DFT results

BaGd₂S₄ (Pnma) by PBE+U => unit-cell volume (Z = 4) 745.9 Å³, volume per atom 26.64 Å³